Computed values

r2SCAN+U run on PbCo2F8 [#121] finished: unit cell volume (Z = 2) = 288.4 Å³
r2SCAN+rVV10 run on Pt6Zn8Al [#148] finished: unit cell volume (hexagonal axes) = 712.5 Å³, number of atoms in the cell = 45
MACE-MPA-0 (machine-learned potential) run on Ti6PtSn2 [P-62m] finished: unit cell volume (Z = 1) = 162.4 Å³, volume per atom = 18.04 Å³
RPBE run on Li2PbNP [#123] finished: unit cell volume = 82.93 Å³, number of atoms in the cell = 5